First-principles data

Y6GeSe3S2 (C2/m) by r2SCAN -> unit cell volume (Z = 2) 560.4 Å³
CuSiAsTe (R3m) by PET-OMat-S (machine-learned potential) -> unit cell volume (hexagonal axes, 12 atoms) 289.5 Å³
ruthenium aluminum silicide Ru3Al2Si3 (P-4n2) by r2SCAN+rVV10 -> unit cell volume 438.1 Å³, number of atoms in the cell 32
cesium copper fluoride Cs3CuF5 (P4/mbm) by MACE-MPA-0 (machine-learned potential) -> cell volume V 428.3 Å³, number of formula units Z 2
yttrium indium oxide Y3InO6 (Ia-3) by r2SCAN+rVV10 -> unit-cell volume 1151 Å³, number of formula units Z 8
aluminum indium arsenide Al2InAs3 (Cmc2_1) by HSE06 -> unit cell volume (Z = 4) 589.7 Å³
H2O (P42nm) by r2SCAN+rVV10 -> volume of the unit cell (6 atoms) 36.48 Å³, volume per atom 6.080 Å³
anti-CdCl2-type Cs2O by r2SCAN -> unit cell volume (hexagonal axes) 307.6 Å³, number of atoms in the cell 9, volume per atom 34.18 Å³
Pb2Si5C (P3m1) by PBEsol -> volume of the unit cell 171.1 Å³, number of formula units Z 1, volume per atom 21.39 Å³
GeSiN2O (Cm) by PBE -> unit cell volume 261.8 Å³, number of formula units Z 4
RuRhZnSn (F-43m) by r2SCAN+rVV10 -> unit cell volume (Z = 4) 236.8 Å³
strontium lanthanum nickel oxide SrLaNiO4 (Cmcm) by PBEsol -> conventional cell volume 352.6 Å³, number of formula units Z 4